DFT results

crystal, symmetry, method, result
Rb6MgS4, P63mc, r2SCAN+rVV10 shifted to the HSE06 gap, refractive index extrapolated to infinite wavelength 1.83; ε_∞ 3.36; 589 nm refractive index 1.90; birefringence Δn at long wavelengths 0.002; 589 nm birefringence 0.003; Abbe value 15
Na2Ba3Cr4F20, "P21/c, #14", r2SCAN+U shifted to the HSE06 gap, refractive index extrapolated to infinite wavelength 1.52; ε_∞ 2.30; 589 nm refractive index 1.53; birefringence Δn at long wavelengths 0.011; 589 nm birefringence 0.011; Abbe value 73
ordered In1.5Ga0.5O3, "R-3, #148", r2SCAN shifted to the HSE06 gap, refractive index extrapolated to infinite wavelength 1.97; ε_∞ 3.88; 589 nm refractive index 2.02; birefringence Δn at long wavelengths 0.019; 589 nm birefringence 0.020; Abbe value 25
Fe3O4F2, "C2/m, #12", r2SCAN+U shifted to the HSE06 gap, refractive index extrapolated to infinite wavelength 2.72; ε_∞ 7.38; 589 nm refractive index 2.52; birefringence Δn at long wavelengths 0.938; 589 nm birefringence 0.682; direct absorption onset at α = 1 μm⁻¹ 1.54 eV
MgC2O4, P21/c, r2SCAN shifted to the HSE06 gap, refractive index extrapolated to infinite wavelength 1.67; ε_∞ 2.78; 589 nm refractive index 1.69; birefringence Δn at long wavelengths 0.253; 589 nm birefringence 0.265; Abbe value 48
Cs2MnCl2F2, I4/mmm, r2SCAN+U+rVV10 shifted to the HSE06 gap, refractive index extrapolated to infinite wavelength 1.65; ε_∞ 2.72; 589 nm refractive index 1.67; birefringence Δn at long wavelengths 0.030; 589 nm birefringence 0.032; Abbe value 55
Na2Cr2SiS6, "C2/m, #12", r2SCAN shifted to the HSE06 gap, refractive index extrapolated to infinite wavelength 2.51; ε_∞ 6.29; 589 nm refractive index 2.71; birefringence Δn at long wavelengths 0.318; 589 nm birefringence 0.444; Abbe value 8.2
PaCu4Ag, F-43m, r2SCAN shifted to the HSE06 gap, refractive index extrapolated to infinite wavelength 5.91; ε_∞ 34.9; 589 nm refractive index 4.76; direct absorption onset at α = 1 μm⁻¹ 0.80 eV; theoretical absorption onset relative to the band gap 0.20 eV; direct absorption onset at α = 10 μm⁻¹ 0.98 eV
BaMnS2, "P4/nmm, #129", r2SCAN+rVV10 shifted to the HSE06 gap, refractive index extrapolated to infinite wavelength 2.41; ε_∞ 5.82; 589 nm refractive index 2.63; birefringence Δn at long wavelengths 0.094; 589 nm birefringence 0.166; direct absorption onset at α = 1 μm⁻¹ 2.45 eV
Cu2CdB2O6, "P21/c, #14", r2SCAN shifted to the HSE06 gap, refractive index extrapolated to infinite wavelength 1.84; ε_∞ 3.38; 589 nm refractive index 1.88; birefringence Δn at long wavelengths 0.232; 589 nm birefringence 0.266; Abbe value 24
ordered Ba0.5Ca0.5Se, "P4/nmm, #129", r2SCAN+rVV10 shifted to the HSE06 gap, refractive index extrapolated to infinite wavelength 2.23; ε_∞ 4.96; 589 nm refractive index 2.35; birefringence Δn at long wavelengths 0.009; 589 nm birefringence 0.013; direct absorption onset at α = 1 μm⁻¹ 2.95 eV
BiPoBr, P3m1, r2SCAN+rVV10 shifted to the HSE06 gap, refractive index extrapolated to infinite wavelength 3.41; ε_∞ 11.6; 589 nm refractive index 4.39; birefringence Δn at long wavelengths 0.282; 589 nm birefringence 0.825; direct absorption onset at α = 1 μm⁻¹ 1.52 eV
RbF·2H2O, "Pmc21, #26", r2SCAN+rVV10 shifted to the HSE06 gap, refractive index extrapolated to infinite wavelength 1.39; ε_∞ 1.93; 589 nm refractive index 1.40; birefringence Δn at long wavelengths 0.005; 589 nm birefringence 0.005; Abbe value 92
AlPoBr, "P21/c, #14", r2SCAN+rVV10 shifted to the HSE06 gap, refractive index extrapolated to infinite wavelength 2.37; ε_∞ 5.64; 589 nm refractive index 2.55; birefringence Δn at long wavelengths 0.174; 589 nm birefringence 0.260; Abbe value 10
RaGd2CoO5, "Immm, #71", r2SCAN+U shifted to the HSE06 gap, refractive index extrapolated to infinite wavelength 2.08; ε_∞ 4.33; 589 nm refractive index 2.13; birefringence Δn at long wavelengths 0.023; 589 nm birefringence 0.027; Abbe value 33
CaBiSbO6, "P-31c, #163", r2SCAN shifted to the HSE06 gap, refractive index extrapolated to infinite wavelength 1.94; ε_∞ 3.75; 589 nm refractive index 1.99; birefringence Δn at long wavelengths 0.101; 589 nm birefringence 0.107; Abbe value 23
Tl(HF)2(AsF6)F2, P21/c, r2SCAN+rVV10 shifted to the HSE06 gap, refractive index extrapolated to infinite wavelength 1.51; ε_∞ 2.29; 589 nm refractive index 1.53; birefringence Δn at long wavelengths 0.028; 589 nm birefringence 0.031; Abbe value 42
Li3RaSb2, C2/m, r2SCAN+rVV10 shifted to the HSE06 gap, refractive index extrapolated to infinite wavelength 3.10; ε_∞ 9.60; 589 nm refractive index 3.51; birefringence Δn at long wavelengths 0.302; 589 nm birefringence 0.342; direct absorption onset at α = 1 μm⁻¹ 1.15 eV
LiYBr4, P2/m, r2SCAN+rVV10 shifted to the HSE06 gap, refractive index extrapolated to infinite wavelength 1.86; ε_∞ 3.47; 589 nm refractive index 1.91; birefringence Δn at long wavelengths 0.063; 589 nm birefringence 0.072; Abbe value 29
CsNa2Tl3Cl6, "C2/m, #12", r2SCAN+rVV10 shifted to the HSE06 gap, refractive index extrapolated to infinite wavelength 1.85; ε_∞ 3.43; 589 nm refractive index 1.90; birefringence Δn at long wavelengths 0.023; 589 nm birefringence 0.025; Abbe value 25
RbAuP, "Cmce, #64", r2SCAN+rVV10 shifted to the HSE06 gap, refractive index extrapolated to infinite wavelength 2.65; ε_∞ 7.03; 589 nm refractive index 3.07; birefringence Δn at long wavelengths 0.460; 589 nm birefringence 0.786; direct absorption onset at α = 1 μm⁻¹ 1.82 eV
C9H8N2O7S, "P-1, #2", r2SCAN+rVV10 shifted to the HSE06 gap, refractive index extrapolated to infinite wavelength 1.88; ε_∞ 3.54; 589 nm refractive index 1.98; birefringence Δn at long wavelengths 0.503; 589 nm birefringence 0.634; Abbe value 8.8
Ag3Bi7S12, C2/m, r2SCAN shifted to the HSE06 gap with spin–orbit coupling, refractive index extrapolated to infinite wavelength 3.91; ε_∞ 15.3; 589 nm refractive index 4.47; birefringence Δn at long wavelengths 0.314; 589 nm birefringence 0.955; direct absorption onset at α = 1 μm⁻¹ 0.81 eV
Li14Mn2Se9, "P-3, #147", r2SCAN shifted to the HSE06 gap, refractive index extrapolated to infinite wavelength 2.04; ε_∞ 4.15; 589 nm refractive index 2.11; birefringence Δn at long wavelengths 0.006; 589 nm birefringence 0.007; Abbe value 20